crystal	space group	functional	remark	result
In$_7$Cl$_9$	Pa-3	r2SCAN+rVV10 shifted to the HSE06 gap	-	direct absorption at 589 nm 0.00 per μm; efficiency of an ideal solar cell 0.5 μm thick by direct absorption 3.7 %
La$_3$CoZn	C2/m	r2SCAN	-	interband ε2 (3 eV) 12; interband ε2 (5 eV) 5.6
TiSi$_4$TaC$_6$	P3m1	PBEsol	-	lowest optical phonon at the zone centre (negative if imaginary) 54.19 cm⁻¹
BiY$_2$FeO$_6$	R3	HSE06	not the ground state	magnetic moment 0.50 μB per atom